Simulation summary

r2SCAN+U gives YCrSeO6 (P-31c, No. 163) (at 300 K) a lattice thermal conductivity of 13 W/(m K), an isotopically pure lattice thermal conductivity of 13 W/(m K), a lattice thermal conductivity in 100 nm grains of 8.3 W/(m K), a lattice thermal diffusivity of 4.9 mm²/s, an isochoric heat capacity of 2.58 MJ/(m³ K) and a heat capacity weighted anharmonic linewidth percent of frequency of 0.82.

DFT (r2SCAN) predicts that K3ScSi2O7 (P63/mmc, No. 194) (at 300 K) has a lattice thermal conductivity (a) of 2.4 W/(m K) and a lattice thermal conductivity (b) of 2.4 W/(m K).

DFT (r2SCAN) gives NaTmS2 (R-3m, No. 166) (at 600 K) a lattice thermal conductivity (a) of 2.6 W/(m K), a lattice thermal conductivity (b) of 2.6 W/(m K) and a lattice thermal conductivity (c) of 1.1 W/(m K).

r2SCAN+U predicts that Ba3Fe3NbSi2O14 (P321) (at 300 K) has a lattice thermal conductivity of 2.0 W/(m K), an isotopically pure lattice thermal conductivity of 2.1 W/(m K), a lattice thermal conductivity in 100 nm grains of 1.7 W/(m K), a lattice thermal diffusivity of 0.96 mm²/s, an isochoric heat capacity of 2.13 MJ/(m³ K) and a heat capacity weighted anharmonic linewidth percent of frequency of 3.2.

DFT (r2SCAN) gives MnRhTiSe4 (Cm, No. 8) (at 300 K) (remark: metallic, and in good metals electrons carry most of the heat; the lattice part leaves out scattering by electrons, so may be too high) a lattice thermal conductivity (a) of 1.2 W/(m K), a lattice thermal conductivity (b) of 2.0 W/(m K) and a lattice thermal conductivity (c) of 1.3 W/(m K).

r2SCAN+rVV10 gives PrTbYb2S6 (P21/m, No. 11) (at 300 K) a lattice thermal conductivity (a) of 3.4 W/(m K), a lattice thermal conductivity (b) of 5.7 W/(m K) and a lattice thermal conductivity (c) of 4.1 W/(m K).

r2SCAN+rVV10 gives Ba5PtSe4 (I4/mmm, No. 139) (at 600 K) a lattice thermal conductivity of 1.8 W/(m K), an isotopically pure lattice thermal conductivity of 1.8 W/(m K), a lattice thermal conductivity in 100 nm grains of 1.5 W/(m K), a lattice thermal diffusivity of 1.6 mm²/s, an isochoric heat capacity of 1.17 MJ/(m³ K) and a heat capacity weighted anharmonic linewidth percent of frequency of 3.2.

r2SCAN+rVV10 predicts that Gd2GeI2 (P-3m1, No. 164) (at 300 K) has a lattice thermal conductivity of 5.2 W/(m K), an isotopically pure lattice thermal conductivity of 5.3 W/(m K), a lattice thermal conductivity in 100 nm grains of 3.4 W/(m K), a lattice thermal diffusivity of 4.3 mm²/s, an isochoric heat capacity of 1.21 MJ/(m³ K) and a heat capacity weighted anharmonic linewidth percent of frequency of 0.70.

DFT (r2SCAN) gives Zn2GeS4 (I-42m, No. 121) (at 600 K) a lattice thermal conductivity of 5.6 W/(m K), an isotopically pure lattice thermal conductivity of 5.7 W/(m K), a lattice thermal conductivity in 100 nm grains of 3.2 W/(m K), a lattice thermal diffusivity of 3.0 mm²/s, an isochoric heat capacity of 1.89 MJ/(m³ K) and a heat capacity weighted anharmonic linewidth percent of frequency of 3.2.

DFT (r2SCAN) gives diantimony pentoxide (Sb2O5) (C2/c, No. 15) (at 600 K) a lattice thermal conductivity of 7.7 W/(m K), an isotopically pure lattice thermal conductivity of 7.7 W/(m K), a lattice thermal conductivity in 100 nm grains of 5.5 W/(m K), a lattice thermal diffusivity of 2.4 mm²/s, an isochoric heat capacity of 3.26 MJ/(m³ K) and a heat capacity weighted anharmonic linewidth percent of frequency of 2.5.

DFT (r2SCAN) predicts that 6H-perovskite Ba3ZrIr2O9 (at 300 K) has a lattice thermal conductivity of 4.6 W/(m K), an isotopically pure lattice thermal conductivity of 4.7 W/(m K), a lattice thermal conductivity in 100 nm grains of 3.2 W/(m K), a lattice thermal diffusivity of 1.9 mm²/s, an isochoric heat capacity of 2.41 MJ/(m³ K) and a heat capacity weighted anharmonic linewidth percent of frequency of 1.4.

DFT (r2SCAN) predicts that InHf2(PO4)3 (R-3c, No. 167) (at 300 K) has a lattice thermal conductivity of 0.98 W/(m K), an isotopically pure lattice thermal conductivity of 0.98 W/(m K), a lattice thermal conductivity in 100 nm grains of 0.96 W/(m K), a lattice thermal diffusivity of 0.51 mm²/s and an isochoric heat capacity of 1.91 MJ/(m³ K).

r2SCAN+U predicts that CaV2O(PO4)2 (Pnma) (at 300 K) has a lattice thermal conductivity of 2.1 W/(m K), an isotopically pure lattice thermal conductivity of 2.1 W/(m K), a lattice thermal conductivity in 100 nm grains of 1.8 W/(m K), a lattice thermal diffusivity of 0.89 mm²/s, an isochoric heat capacity of 2.31 MJ/(m³ K) and a heat capacity weighted anharmonic linewidth percent of frequency of 3.4.

DFT (r2SCAN) predicts that Ce3AlVS7 (P63, No. 173) (at 300 K) has a lattice thermal conductivity (a) of 1.6 W/(m K), a lattice thermal conductivity (b) of 1.6 W/(m K) and a lattice thermal conductivity (c) of 2.6 W/(m K).

r2SCAN+U predicts that GaMoO4 (I41md, No. 109) (at 600 K) has a lattice thermal conductivity of 5.9 W/(m K), an isotopically pure lattice thermal conductivity of 5.9 W/(m K), a lattice thermal conductivity in 100 nm grains of 4.5 W/(m K), a lattice thermal diffusivity of 1.6 mm²/s, an isochoric heat capacity of 3.57 MJ/(m³ K) and a heat capacity weighted anharmonic linewidth percent of frequency of 4.0.

DFT (r2SCAN) gives NaSi2N3 (Cmc21) (at 600 K) a lattice thermal conductivity (a) of 16 W/(m K), a lattice thermal conductivity (b) of 17 W/(m K) and a lattice thermal conductivity (c) of 19 W/(m K).

DFT (r2SCAN) gives La2OS2 (Pnma) (at 600 K) a lattice thermal conductivity of 1.6 W/(m K), an isotopically pure lattice thermal conductivity of 1.6 W/(m K), a lattice thermal conductivity in 100 nm grains of 1.3 W/(m K), a lattice thermal diffusivity of 0.92 mm²/s, an isochoric heat capacity of 1.73 MJ/(m³ K) and a heat capacity weighted anharmonic linewidth percent of frequency of 4.5.

DFT (r2SCAN) predicts that BaCaAl4O8 (Imm2) (at 300 K) has a lattice thermal conductivity (a) of 4.1 W/(m K), a lattice thermal conductivity (b) of 4.4 W/(m K) and a lattice thermal conductivity (c) of 4.4 W/(m K).

DFT (r2SCAN) gives gadolinium oxytelluride (Gd2O2Te) (I4/mmm, No. 139) (at 600 K) a lattice thermal conductivity of 2.5 W/(m K), an isotopically pure lattice thermal conductivity of 2.5 W/(m K), a lattice thermal conductivity in 100 nm grains of 2.2 W/(m K), a lattice thermal diffusivity of 1.2 mm²/s, an isochoric heat capacity of 2.01 MJ/(m³ K) and a heat capacity weighted anharmonic linewidth percent of frequency of 4.7.

DFT (r2SCAN) predicts that Ca3Sc2(SeO3)6 (R-3c) (at 600 K) has a lattice thermal conductivity of 1.1 W/(m K), an isotopically pure lattice thermal conductivity of 1.1 W/(m K), a lattice thermal conductivity in 100 nm grains of 1.0 W/(m K), a lattice thermal diffusivity of 0.43 mm²/s, an isochoric heat capacity of 2.57 MJ/(m³ K) and a heat capacity weighted anharmonic linewidth percent of frequency of 6.1.

DFT (r2SCAN) gives InAlN2 (I-42d, No. 122) (at 300 K) a lattice thermal conductivity of 56 W/(m K), an isotopically pure lattice thermal conductivity of 56 W/(m K), a lattice thermal conductivity in 100 nm grains of 15 W/(m K), a lattice thermal diffusivity of 25 mm²/s, an isochoric heat capacity of 2.25 MJ/(m³ K) and a heat capacity weighted anharmonic linewidth percent of frequency of 0.37.

DFT (r2SCAN) gives chalcopyrite zinc silicon diarsenide (at 600 K) a lattice thermal conductivity of 9.9 W/(m K), an isotopically pure lattice thermal conductivity of 10 W/(m K), a lattice thermal conductivity in 100 nm grains of 4.8 W/(m K), a lattice thermal diffusivity of 5.3 mm²/s, an isochoric heat capacity of 1.88 MJ/(m³ K) and a heat capacity weighted anharmonic linewidth percent of frequency of 1.2.

r2SCAN+U gives NaSmCoWO6 (P21) (at 600 K) a lattice thermal conductivity (a) of 2.2 W/(m K), a lattice thermal conductivity (b) of 2.3 W/(m K) and a lattice thermal conductivity (c) of 1.9 W/(m K).

DFT (r2SCAN) gives monticellite (CaMgSiO4) (Pnma) (at 600 K) a lattice thermal conductivity of 3.6 W/(m K), an isotopically pure lattice thermal conductivity of 3.6 W/(m K), a lattice thermal conductivity in 100 nm grains of 3.1 W/(m K), a lattice thermal diffusivity of 1.2 mm²/s, an isochoric heat capacity of 3.05 MJ/(m³ K) and a heat capacity weighted anharmonic linewidth percent of frequency of 3.5.

DFT (r2SCAN) predicts that CaLa4Si3O13 (P63) (at 300 K) has a lattice thermal conductivity (a) of 1.9 W/(m K), a lattice thermal conductivity (b) of 1.9 W/(m K) and a lattice thermal conductivity (c) of 1.8 W/(m K). Experiment gives CaLa4Si3O13 (P63/m) a thermal conductivity of 1.9 W/(m K) (single crystal, along c).

DFT (r2SCAN) gives SrMgGe (Pnma, No. 62) (at 600 K) a lattice thermal conductivity (a) of 1.6 W/(m K), a lattice thermal conductivity (b) of 1.9 W/(m K) and a lattice thermal conductivity (c) of 1.3 W/(m K).

r2SCAN+U predicts that cobalt(II) tellurite (CoTeO3) (Pnma, No. 62) (at 300 K) has a lattice thermal conductivity (a) of 3.3 W/(m K), a lattice thermal conductivity (b) of 4.0 W/(m K) and a lattice thermal conductivity (c) of 2.9 W/(m K).

DFT (r2SCAN) gives BaGa4Sb2O12 (I4/m, No. 87) (at 300 K) a lattice thermal conductivity (a) of 4.8 W/(m K), a lattice thermal conductivity (b) of 4.8 W/(m K) and a lattice thermal conductivity (c) of 7.2 W/(m K).

r2SCAN+rVV10 predicts that Zn2GaCr3Te8 (R-3m, No. 166) (at 600 K) has a lattice thermal conductivity (a) of 2.7 W/(m K), a lattice thermal conductivity (b) of 2.7 W/(m K) and a lattice thermal conductivity (c) of 2.4 W/(m K).

DFT (r2SCAN) gives Ag2Ga2GeO6 (C2/m, No. 12) (at 600 K) a lattice thermal conductivity (a) of 6.9 W/(m K), a lattice thermal conductivity (b) of 6.4 W/(m K) and a lattice thermal conductivity (c) of 9.6 W/(m K).

r2SCAN+rVV10 gives SiAsSe (Pnna, No. 52) (at 300 K) a lattice thermal conductivity of 6.0 W/(m K), an isotopically pure lattice thermal conductivity of 6.2 W/(m K), a lattice thermal conductivity in 100 nm grains of 3.4 W/(m K), a lattice thermal diffusivity of 4.0 mm²/s, an isochoric heat capacity of 1.50 MJ/(m³ K) and a heat capacity weighted anharmonic linewidth percent of frequency of 0.78.

DFT (r2SCAN) gives La3(BO3)S3 (P-1, No. 2) (at 600 K) a lattice thermal conductivity (a) of 1.6 W/(m K), a lattice thermal conductivity (b) of 1.3 W/(m K) and a lattice thermal conductivity (c) of 1.5 W/(m K).